DFT results

Calculations on GaSe2 (space group P1) with r²SCAN and r²SCAN+rVV10 (remark: signs depend on the cell's orientation) yield a Pockels coefficient (r21) of 4.22 pm/V, a Pockels coefficient (r32) of 4.06 pm/V, a Pockels coefficient (r42) of -3.40 pm/V, a Pockels coefficient (r63) of -3.26 pm/V, a Pockels coefficient (r52) of -2.78 pm/V and a Pockels coefficient (r41) of -1.81 pm/V.
With r2SCAN meta-GGA, we obtain for Zn4P6N12S (space group I-43m) (remark: signs depend on the cell's orientation) a Pockels coefficient (r41) of -0.81 pm/V.
Calculations on ZnSr2P2 (space group Cmc2_1) with r²SCAN and r²SCAN+rVV10 (remark: signs depend on the cell's orientation) yield a Pockels coefficient (r13) of 0.88 pm/V, a Pockels coefficient (r23) of 0.85 pm/V, a Pockels coefficient (r42) of -0.58 pm/V, a Pockels coefficient (r33) of -0.53 pm/V and a Pockels coefficient (r51) of 0.13 pm/V.
With r2SCAN meta-GGA, we obtain for InScBi2O6 (space group R3) (remark: signs depend on the cell's orientation) a Pockels coefficient (r33) of 10.9 pm/V, a Pockels coefficient (r13) of 9.93 pm/V, a Pockels coefficient (r51) of 9.88 pm/V, a Pockels coefficient (r22) of 4.38 pm/V, a Pockels coefficient (r11) of -0.94 pm/V and a Pockels coefficient (r41) of -0.63 pm/V.
Calculations on Al2Ag2TeS3 (space group C2) with r2SCAN meta-GGA (remark: signs depend on the cell's orientation) yield a Pockels coefficient (r12) of -0.72 pm/V and a Pockels coefficient (r61) of -0.27 pm/V.
With r²SCAN and r²SCAN+rVV10, we obtain for SmTlP2Se6 (space group P2_1) (remark: signs depend on the cell's orientation) a Pockels coefficient (r22) of -4.01 pm/V, a Pockels coefficient (r61) of -0.89 pm/V, a Pockels coefficient (r12) of -0.48 pm/V, a Pockels coefficient (r63) of 0.37 pm/V, a Pockels coefficient (r43) of -0.27 pm/V and a Pockels coefficient (r41) of 0.21 pm/V.
With r2SCAN meta-GGA, we obtain for SrGeOSe2 (space group P2_12_12_1) (remark: signs depend on the cell's orientation) a Pockels coefficient (r63) of 1.01 pm/V, a Pockels coefficient (r41) of 0.88 pm/V and a Pockels coefficient (r52) of 0.37 pm/V.
Calculations on TiAg2TeO6 (space group R3) with r2SCAN meta-GGA (remark: signs depend on the cell's orientation) yield a Pockels coefficient (r22) of -3.62 pm/V, a Pockels coefficient (r33) of 2.54 pm/V, a Pockels coefficient (r51) of 1.58 pm/V, a Pockels coefficient (r11) of 1.23 pm/V, a Pockels coefficient (r41) of -0.42 pm/V and a Pockels coefficient (r13) of -0.06 pm/V.
Calculations on BaBiSe2O6Cl (space group Cmc2_1) with r2SCAN meta-GGA (remark: signs depend on the cell's orientation) yield a Pockels coefficient (r33) of -7.82 pm/V, a Pockels coefficient (r51) of -6.06 pm/V, a Pockels coefficient (r42) of -1.50 pm/V, a Pockels coefficient (r23) of 0.26 pm/V and a Pockels coefficient (r13) of -0.11 pm/V.
With r2SCAN meta-GGA, we obtain for SrMg2Ga2N4 (space group Cm) (remark: signs depend on the cell's orientation) a Pockels coefficient (r51) of 0.55 pm/V, a Pockels coefficient (r23) of -0.54 pm/V, a Pockels coefficient (r13) of 0.46 pm/V and a Pockels coefficient (r42) of -0.32 pm/V.
Calculations on Al2ZnSeS3 (space group P1) with r2SCAN meta-GGA (remark: signs depend on the cell's orientation) yield a Pockels coefficient (r31) of 0.20 pm/V, a Pockels coefficient (r42) of 0.15 pm/V, a Pockels coefficient (r13) of -0.13 pm/V, a Pockels coefficient (r43) of 0.12 pm/V, a Pockels coefficient (r33) of 0.11 pm/V and a Pockels coefficient (r23) of 0.08 pm/V.
With r2SCAN meta-GGA, we obtain for PbK2P4O12 (space group I-4) (remark: signs depend on the cell's orientation) a Pockels coefficient (r13) of 3.34 pm/V, a Pockels coefficient (r63) of 2.81 pm/V, a Pockels coefficient (r41) of 1.58 pm/V and a Pockels coefficient (r51) of 1.35 pm/V.